Simulation summary

Co5Si (P2/m, #10) by r²SCAN → conventional cell volume (6 atoms) 65.16 Å³
ZnSiBi2 (P4/mmm) by GGA-PBEsol → conventional cell volume 92.43 Å³, number of atoms in the cell 4, volume per atom 23.11 Å³
AlW2 (I4/mcm, #140) by rev-vdW-DF2 → conventional cell volume 184.0 Å³, number of atoms in the cell 12, volume per atom 15.33 Å³
SnAu4 (C2/m, #12) by r2SCAN+rVV10 → conventional cell volume (Z = 2) 182.7 Å³
Cd2HgZnSe3S (Pmm2) by SevenNet-l3i5 (machine-learned potential) → conventional cell volume (8 atoms) 219.7 Å³, volume per atom 27.47 Å³
Zr3Si3N8 (P-6) by PET-MAD-S 1.6 (machine-learned potential) → conventional cell volume (14 atoms) 189.9 Å³
Al3InP2As2 (Amm2, #38) by GGA-PBEsol → conventional cell volume (16 atoms) 365.2 Å³
PbMn2F6 (P-31m) by r²SCAN → conventional cell volume 139.0 Å³, number of formula units Z 1, volume per atom 15.45 Å³
RuLaC2 (Cmcm, #63) by r²SCAN → conventional cell volume (16 atoms) 229.4 Å³
HgNa2SiSe4 (I-42m, #121) by HSE → conventional cell volume (Z = 2) 452.7 Å³
In3AlRh2Cu2Fe4Hf4 (Fmm2, #42) by r²SCAN (remark: doubtful) → conventional cell volume 1011 Å³, number of formula units Z 4
Zr2Pd2Ag2InAl (P-4m2) by r²SCAN → conventional cell volume (8 atoms) 142.7 Å³
wurtzite indium(III) phosphide by PBE+D3(BJ) → conventional cell volume (4 atoms) 104.1 Å³
Sn2Au3Ni3 (P-6m2, #187) by GGA-PBEsol → conventional cell volume 126.1 Å³, number of formula units Z 1
anatase-type stannic oxide by DFT-LDA → conventional cell volume (Z = 4) 161.1 Å³, volume per atom 13.43 Å³
K2NiF4-type RuBa2O4 by r²SCAN → conventional cell volume (Z = 2) 214.3 Å³
ZnAg2CeF8 (P-1, #2) by r²SCAN → conventional cell volume (12 atoms) 171.6 Å³
wurtzite boron monophosphide by GGA-PBEsol → conventional cell volume 46.20 Å³, number of formula units Z 2, volume per atom 11.55 Å³
NaRbF2 (R-3m, #166) by GGA-PBEsol → conventional cell volume (hexagonal axes) 202.5 Å³, number of atoms in the cell 12
Al20Ti2La (Fd-3m, #227) by B3LYP → conventional cell volume (184 atoms) 3272 Å³
magnesium diiodide (MgI2) (R-3m, #166) by r2SCAN+rVV10 → conventional cell volume (hexagonal axes, Z = 3) 309.8 Å³
elemental sodium (Na) (P63/mmc, #194) by DFT-LDA → conventional cell volume 66.64 Å³, number of atoms in the cell 2
V2AlN3 (R-3m, #166) by r²SCAN → conventional cell volume (hexagonal axes) 150.3 Å³, number of formula units Z 3, volume per atom 8.350 Å³
Zn4Se2TeS (I-42m, #121) by GGA-PBEsol → conventional cell volume (16 atoms) 365.2 Å³, volume per atom 22.82 Å³